Task: estimate the r²SCAN result for intermetallic Sc2CuAl3 [R-3m].
Answer: Sc 3d partial density of states at the Fermi level per eV per Sc atom 1.21, Cu 3d partial density of states at the Fermi level per eV per Cu atom 0.12 and Al 3p partial density of states at the Fermi level per eV per Al atom 0.29